Formula & Space group & Method & Remark & Result \\
\hline
Mg$_{3}$CdB$_{8}$ & P6/mmm, #191 & WC & doubtful: it includes the strain energy of another functional's geometry & formation energy -0.01 eV per atom \\
Cu$_{3}$AuO$_{4}$ & P2/m, #10 & r2SCAN & - & magnetic moment 0.00 μB per atom \\